DFT results

Compound & Space group & Theory & Partial birefringence nγ − nβ \\
\hline
BiTeCl & P21/m, monoclinic & derived from perturbation theory for the dielectric response (r2SCAN) & 0.373 \\